Calculations on Pb3SnTe4 (space group C2/m) with AM05 yield a unit cell volume of 529.5 Å³ and a number of formula units Z of 2.

With PET-OMat-S (machine-learned potential), we obtain for WMoGe4 (space group C2/m) a unit cell volume (12 atoms) of 185.0 Å³.